{"compound": "K2Br", "space_group": "P63/mmc", "system": "(10-15) surface", "method": "r2SCAN", "surface energy γ [J m-2]": 0.17}
{"compound": "rhombohedral intermetallic Y4IrAg3", "space_group": "R-3m, no. 166", "method": "r2SCAN", "density of states at the Fermi level with spin-orbit coupling [per eV per atom]": 0.67}
{"compound": "orthorhombic SbOF3", "space_group": "P2_12_12_1, no. 19", "method": "r2SCAN", "electron effective mass [m0]": 0.55}
{"compound": "BiVSbO6", "space_group": "C2/c", "system": "121Sb Mössbauer spectrum", "method": "r2SCAN", "Sb isomer shift δ (vs. InSb) [mm/s]": 7.57, "Sb quadrupole coupling constant [mm/s]": 3.59, "electric field gradient Vzz at Sb [×10²¹ V/m²]": -8.18, "quadrupole asymmetry parameter for antimony": 0.61}
{"compound": "tetragonal lanthanum nickel copper arsenide (LaNiCuAs2)", "space_group": "I-4m2, no. 119", "method": "r2SCAN", "imaginary part of the interband dielectric function at 0.5 eV": 43, "imaginary part of the interband dielectric function at 0.75 eV": 45, "imaginary part of the interband dielectric function at 1 eV": 30, "imaginary part of the interband dielectric function at 1.25 eV": 19, "imaginary part of the interband dielectric function at 1.5 eV": 13, "imaginary part of the interband dielectric function at 2 eV": 13}
{"compound": "rhombohedral Ba7Ge(BO3)6", "space_group": "R-3, no. 148", "method": "HSE06", "computed E_gap [eV]": 5.78}
{"compound": "Sr4BeCdP2As2", "space_group": "Pm", "method": "PBEsol", "polycrystalline transverse sound velocity [km/s]": 2.053, "Debye temperature (elastic) [K]": 227.4}
{"compound": "tetragonal manganese gallium germanide (Mn6GaGe)", "space_group": "P4/mmm, no. 123", "system": "(100) in-plane biaxial strain of +1%", "method": "PBEsol", "average DOS within approximately ±0.2 eV of the Fermi level [states/eV per atom]": 0.943, "spin polarisation near the Fermi level [%]": -6.15, "largest local magnetic moment (spin contribution) [μB]": 2.806, "strain energy per atom [meV atom⁻¹]": 1.248, "mean biaxial stress (tension positive) [GPa]": 1.575}
{"compound": "C7H16ClNO4", "space_group": "P21", "method": "r²SCAN+rVV10", "11 component of the elastic stiffness tensor in Voigt notation [GPa]": 44.4, "12 component of the elastic stiffness tensor in Voigt notation [GPa]": 18.2, "13 component of the elastic stiffness tensor in Voigt notation [GPa]": 21.7, "22 component of the elastic stiffness tensor in Voigt notation [GPa]": 24.3, "23 component of the elastic stiffness tensor in Voigt notation [GPa]": 11.6, "33 component of the elastic stiffness tensor in Voigt notation [GPa]": 26.8}
{"compound": "monoclinic Sr10Mg5W2Mo3O30", "space_group": "C2/m, no. 12", "method": "r²SCAN shifted to the HSE06 gap", "refractive index in the long-wavelength limit": 2.12, "high-frequency dielectric constant": 4.48, "n(589 nm)": 2.19, "birefringence in the long-wavelength limit": 0.006, "optical anisotropy Δn (589 nm)": 0.005, "Abbe value": 19}
{"compound": "LiCrAmF6", "space_group": "P21/c", "method": "r²SCAN+U shifted to the HSE06 gap", "computed E_onset − Eg [eV]": 0.01, "absorption threshold for vertical transitions at α = 10 μm⁻¹ [eV]": 0.52, "α at 589 nm (direct transitions only) [per μm]": 0.00, "maximum theoretical PV efficiency for a 0.5-micrometer-thick absorber (direct absorption only) [%]": 9.1}
{"compound": "tetragonal Ca4Sb2Te", "space_group": "I-42d, no. 122", "system": "at 300 kelvin", "method": "r²SCAN+rVV10", "lattice thermal conductivity along the a axis within a single 100 nm grain [W m-1 K-1]": 1.3, "intragrain lattice thermal conductivity along b for a grain size of 100 nm [W m-1 K-1]": 1.3, "lattice thermal conductivity along the c axis within a single 100 nm grain [W m-1 K-1]": 1.5}
{"compound": "rhombohedral lanthanum yttrium scandium oxide (La2YScO6)", "space_group": "R3, no. 146", "method": "r²SCAN+D3(BJ)", "remark": "doubtful", "electron effective mass [m0]": 1.73}
{"compound": "trigonal Mg4Sb2O9", "space_group": "P-3c1, no. 165", "system": "Fe_Mg, defect at 4d (1/3, 2/3, 0.31), optimal synthesis conditions for its formation", "method": "r²SCAN with HSE06 band edges", "defect formation energy at the valence band maximum (q = +2) [eV]": -3.20, "defect formation energy at the valence band maximum (q = +1) [eV]": -2.37, "defect formation energy at the valence band maximum (q = 0) [eV]": 1.05}
{"compound": "monoclinic Bi6MgO8(SO4)2", "space_group": "C2, no. 5", "system": "Mg_i, in the growth limit that most favours this defect", "method": "r²SCAN with HSE06 band edges", "remark": "further charges may be stable", "defect formation energy at the valence band maximum (q = +2) [eV]": -2.29, "defect formation energy at the valence band maximum (q = 0) [eV]": 3.62}
{"compound": "monoclinic C6H8Cl2N2Pt", "space_group": "P2/c, no. 13", "method": "r²SCAN+rVV10", "E_form [eV per atom]": -0.23}
{"compound": "triclinic UH4C8O6", "space_group": "P-1, no. 2", "method": "r²SCAN+rVV10", "45 component of the elastic stiffness tensor in Voigt notation [GPa]": 23.5, "46 component of the elastic stiffness tensor in Voigt notation [GPa]": -16.0, "56 component of the elastic stiffness tensor in Voigt notation [GPa]": -10.8}
{"compound": "(1 1 0)-oriented tetragonal intermetallic Ti3Pd2 surface", "space_group": "P4/mmm, no. 123", "system": "4.0 Å thick film", "method": "r²SCAN+rVV10", "net magnetization [μ_B/atom]": 0.53}
{"compound": "MgZn7O8", "space_group": "Cm", "system": "Li on Mg's site", "method": "r²SCAN with HSE06 band edges", "remark": "further charges may be stable", "(-/0) acceptor level above the valence band [eV]": 0.57, "(-/0) acceptor level below the conduction band [eV]": 2.25}
{"compound": "K2MgGeTe4", "space_group": "I-42m", "method": "r²SCAN+rVV10", "volume per atom [Å3/atom]": 32.5}
{"compound": "trigonal nickel iridium fluoride (NiIrF6)", "space_group": "P-31c, no. 163", "method": "r²SCAN+U shifted to the HSE06 gap", "refractive index in the long-wavelength limit": 1.76, "high-frequency dielectric constant": 3.08, "n(589 nm)": 1.91, "birefringence in the long-wavelength limit": 0.028, "optical anisotropy Δn (589 nm)": 0.051, "absorption threshold for vertical transitions at α = 1 μm⁻¹ [eV]": 2.09}
{"compound": "hexagonal BaAl(BO3)F2", "space_group": "P-62c, no. 190", "system": "V_O", "method": "r²SCAN with HSE06 band edges", "remark": "further charges may be stable", "(0/2+) transition level above the valence band [eV]": 3.90, "(0/2+) transition level below the conduction band [eV]": 4.41, "(-/0) acceptor level above the valence band [eV]": 7.51, "(-/0) acceptor level below the conduction band [eV]": 0.79, "(2-/-) double acceptor level above the valence band [eV]": 7.86, "(2-/-) double acceptor level below the conduction band [eV]": 0.44}
{"compound": "hexagonal magnesium titanium nitride (Mg3Ti4N2)", "space_group": "P6_3/mmc, no. 194", "system": "(0001) face", "method": "r2SCAN", "remark": "on (0001), nearest to Mg", "r2SCAN E_act for surface dissociation of H2O (gas-phase initial state) [eV]": 0.12, "ΔE‡_diss(H2O*, r²SCAN) [eV]": 0.52, "H2O dissociation TS energy (r2SCAN) [eV]": 0.12}
{"compound": "triclinic C8H10Br2N6O2Zn", "space_group": "P-1, no. 2", "method": "r²SCAN+rVV10", "E_form [eV per atom]": -0.39}
{"compound": "a-GeTeSe (atomic ratio Ge:Te:Se = 35:44:21)", "method": "r²SCAN+rVV10", "remark": "a learned potential made the glass", "⟨Z*⟩ of Ge [e]": 2.19, "⟨Z*⟩ of Se [e]": -1.77, "⟨Z*⟩ of Te [e]": -0.90}
{"compound": "Y2RhGa3", "space_group": "Cm", "method": "r2SCAN", "electric field gradient Vzz at Rh [×10²¹ V/m²]": 3.73, "quadrupole asymmetry parameter for rhodium": 0.47}
{"compound": "olivine Li2ZnCl4", "method": "r2SCAN", "rms displacement of Cl along the a axis at 298 K [Å]": 0.143, "root-mean-square displacement of chlorine atoms along b at 298 K [Å]": 0.144, "√⟨u_c²⟩ of Cl at 298 K [Å]": 0.129}
{"compound": "monoclinic sodium copper zirconium sulfide (Na2Cu2ZrS4)", "space_group": "C2/m, no. 12", "system": "vanadium-for-zirconium substitution, in the growth limit that most favours this defect", "method": "r²SCAN with HSE06 band edges", "defect formation energy at the valence band maximum (q = -1) [eV]": 1.46}
{"compound": "trigonal thallium calcium scandium chloride (TlCaScCl6)", "space_group": "P-31c, no. 163", "method": "r²SCAN+rVV10 shifted to the HSE06 gap", "refractive index in the long-wavelength limit": 1.78, "high-frequency dielectric constant": 3.16, "n(589 nm)": 1.82, "birefringence in the long-wavelength limit": 0.003, "optical anisotropy Δn (589 nm)": 0.001, "Abbe value": 28}
{"compound": "Pd5B2", "space_group": "C2/c", "system": "(100) surface, ending in half a plane of Pd over Pd and B", "method": "r2SCAN", "surface relaxation Δz of the outer Pd atoms (relative to the slab center, outward positive) [Å]": -0.04}
{"compound": "tetragonal zirconium nickel boride (ZrNi2B2)", "space_group": "I4/mmm, no. 139", "method": "r2SCAN", "electric field gradient Vzz at Zr [×10²¹ V/m²]": 0.47, "quadrupole asymmetry parameter for zirconium": 0.00, "Zr quadrupolar coupling magnitude [MHz]": 2.00, "highest Zr NQR frequency [MHz]": 0.601, "electric field gradient Vzz at Ni [×10²¹ V/m²]": 0.20, "quadrupole asymmetry parameter for nickel": 0.00}
{"compound": "Na2SO4", "space_group": "I-42m", "experiment": "Na2SO4 (Fddd): static permittivity = 7.9 (298 K)", "method": "r2SCAN", "static relative permittivity": 4.1}